{"formula": "orthorhombic Ti3CN2", "sg": "Cmcm", "case": "(110) surface plane, film 8.0 angstroms in thickness", "xc": "N12", "E_vac − E_F [eV]": 3.4}
{"formula": "amorphous 57.1SiO2·28.6BaO·14.3P2O5", "xc": "r2SCAN+rVV10", "remark": "a learned potential made the glass; this method failed its lab check; its conductivities tend to be low", "Allen–Feldman thermal conductivity κ_AF at T = 600 K [W/m·K]": 0.602}
{"formula": "tetragonal MnCrAl", "sg": "P4/nmm", "xc": "DFT (PBEsol)", "atomic volume [Å3/atom]": 12}
{"formula": "orthorhombic tin(II) oxide carbodiimide", "sg": "Pccn", "xc": "r2SCAN meta-GGA", "occupation n_2p per O atom": 5.0, "O 2p-band center vs. VBM (occupied states) [eV]": -4.43, "occupation n_2p per N atom": 4.0, "N 2p-band center vs. VBM (occupied states) [eV]": -4.80}
{"formula": "Lu3Ga5O12 garnet", "case": "O-site F, growth conditions most conducive to defect formation", "xc": "r2SCAN with HSE06 band edges", "remark": "further charges may be stable", "E_f(q = +1, E_F = E_VBM) [eV]": -2.73, "E_f(q = -1, E_F = E_VBM) [eV]": 7.63}
{"formula": "Bi10Te3", "sg": "R-3m", "xc": "r2SCAN+rVV10", "ΔE_f [eV atom⁻¹]": -0.1}
{"formula": "trigonal Na2MgSc2Te5", "sg": "P3m1", "case": "(01-13) surface plane", "xc": "r2SCAN+rVV10", "surface energy σ [J m-2]": 0.5}
{"formula": "orthorhombic Ca3ZnIn2", "sg": "Cmmm", "xc": "r2SCAN meta-GGA", "occupation n_3d per Zn atom": 10, "barycentre of the filled part of the Zn 3d band referenced to the Fermi energy [eV]": -7.15, "occupation n_5s per In atom": 1.6, "barycentre of the filled part of the In 5s band referenced to the Fermi energy [eV]": -5.25, "occupation n_5p per In atom": 2.9, "barycentre of the filled part of the In 5p band referenced to the Fermi energy [eV]": -1.54}
{"formula": "monoclinic SrCuSbOSe2", "sg": "P2_1/m", "case": "Cu-site vanadium", "xc": "HSE06 hybrid DFT", "remark": "further charges may be stable", "(1+/2+) charge transition level above the VBM [eV]": 0.94, "(1+/2+) charge transition level below the CBM [eV]": 0.93, "(1-/1+) charge transition level above the VBM [eV]": 1.35, "(1-/1+) charge transition level below the CBM [eV]": 0.51, "(2-/1-) charge transition level above the VBM [eV]": 1.65, "(2-/1-) charge transition level below the CBM [eV]": 0.21}
{"formula": "hexagonal Zr6CoAs2", "sg": "P-62m", "xc": "DFT (PBEsol)", "crystal density [g cm⁻³]": 7.44, "energy relative to competing phases [meV atom⁻¹]": -20, "density of states at the Fermi level [per eV per atom]": 0.89}
{"formula": "rhombohedral BaCa6O(PO4)4", "sg": "R-3m", "xc": "r2SCAN meta-GGA", "principal component of the electric field gradient at the barium site [×10²¹ V/m²]": 13.7, "η of the EFG at Ba": 0.00, "unsigned quadrupole coupling constant (QCC) of Ba [MHz]": 77.9, "Ba NQR frequency ν_NQR (highest line) [MHz]": 38.9, "principal component of the electric field gradient at the calcium site [×10²¹ V/m²]": 2.55, "η of the EFG at Ca": 0.69}
{"formula": "YAg2Ge2", "sg": "I4/mmm", "xc": "r2SCAN meta-GGA", "remark": "metallic, and in good metals electrons carry most of the heat", "bulk-to-shear modulus ratio": 2.22, "longitudinal acoustic velocity [km/s]": 4.42, "shear sound velocity [km/s]": 2.34, "Debye sound velocity v_D [km/s]": 2.62, "Debye temperature θ_D [K]": 289, "minimum lattice thermal conductivity [W/m·K]": 0.70}